DFT results

formula & space group & functional & conventional cell volume (Z = 8) [Å³] \\
\hline
monoclinic WYbN3 & C2/c & r²SCAN & 600.0 \\